Computed values

With DFT-r2SCAN, we obtain for cubic perovskite Rh₃ScB a net magnetic moment of 0.29 μB/formula unit. Calculations on LiBa4Pb12 [Im-3m] with DFT-r2SCAN yield a magnetic moment per formula unit of 0.00 μB. With DFT-r2SCAN, we obtain for ZnLi₂O₂ [P4̄m2] a total magnetic moment of 0.00 μB per formula unit. With DFT-r2SCAN, we obtain for NbAs [I4₁md] a magnetic moment of 0.00 μB per formula unit. With DFT-r2SCAN, we obtain for rutile HfO₂ a total moment μ_tot of 0.00 μB per formula unit. With DFT-r2SCAN, we obtain for Pt₈Sc [I4/mmm] a magnetic moment of 0.00 μB/formula unit. With r2SCAN+rVV10, we obtain for BaMg2Ge2 [I4/mmm] a total spin moment per formula unit of 0.00 μB. Calculations on Co₂Mn₂Hf₃ [C2/m] with BEEF-vdW (remark: another spin order may be lower) yield a net magnetic moment of 6.84 μB/formula unit. With r2SCAN+rVV10, we obtain for Ce₂LiKSe₄ [Cmcm] a total spin moment per formula unit of 0.00 μB. With DFT-r2SCAN, we obtain for Al₃Pd₂La [P6/mmm] a magnetic moment of 0.00 μB/formula unit. With DFT-r2SCAN, we obtain for SnLaLiP₂ [R3m] a net magnetic moment of 0.00 μB/formula unit. With DFT-HSE06, we obtain for FeLiSe₂ [Cm] a magnetic moment of 0.00 μB per formula unit. Calculations on Ni₃MoTi₄ [Cmcm] with DFT-r2SCAN (remark: the magnetic order is undecided) yield a net magnetic moment of 0.47 μB per formula unit. Calculations on Al₂Ga₃Sc [P4/mmm] with DFT-r2SCAN yield a magnetic moment per formula unit of 0.00 μB. With r2SCAN+U+rVV10, we obtain for CoTeO3 [R-3] a magnetic moment of 0.00 μB per formula unit. Calculations on Sc2MnAlO6 [R3] with DFT-HSE06 (remark: another spin order may be lower) yield a total magnetic moment of 4.0 μB per formula unit. Calculations on NbTa₁₂Bi₃O₃₆ [P1] with DFT-r2SCAN (remark: the magnetic order is undecided) yield a total spin moment of 2.00 μB/formula unit. Calculations on RuScAu₂O₆ [P1] with DFT-r2SCAN yield a total spin moment of 0.00 μB/formula unit. With DFT-PBE, we obtain for Rh2CoSn [Fm-3m] a net moment of 2.4 μB/formula unit. With r2SCAN+rVV10, we obtain for Al₂CuIr [Cmme] a magnetic moment per formula unit of 0.00 μB. With r2SCAN+rVV10, we obtain for Ba4SnAs4 [P42/nmc] a net magnetic moment of 0.00 μB/formula unit. Calculations on TiOS [Pmmn] with DFT-PBE yield a net magnetic moment of 0.00 μB per formula unit. With revPBE, we obtain for MnPSe₃ [R3̄] (remark: it relaxed far from the starting structure; in its own antiferromagnetic order) a total spin moment of 0.00 μB/formula unit. With r2SCAN+rVV10, we obtain for La₂SbO [P4/nmm] a net magnetic moment of 0.00 μB per formula unit. With r2SCAN+U, we obtain for PuInNa₂Br₆ [R3] a total magnetic moment of 5.0 μB per formula unit. With DFT-r2SCAN, we obtain for RuScBa₂O₆ [I4/mmm] a net moment per formula unit of 0.00 μB. With DFT-PBEsol, we obtain for ZrCrN2 [P-6m2] (remark: not the ground state) a magnetic moment of 2.69 μB/formula unit. With DFT-PBE, we obtain for VBe₁₂ [I4/mmm] a magnetic moment per formula unit of 0.46 μB. With DFT-r2SCAN, we obtain for Ti2GeO6 [P-31m] a net magnetic moment of 0.00 μB/formula unit. Calculations on InMgSbTe [R3m] with r2SCAN+rVV10 yield a net moment of 0.00 μB/formula unit. Calculations on Li₃NaF₄ [R3̄m] with DFT-r2SCAN yield a magnetic moment per formula unit of 0.00 μB. Calculations on Au₂La₆N [P2₁/c] with DFT-r2SCAN yield a net moment per formula unit of 0.65 μB.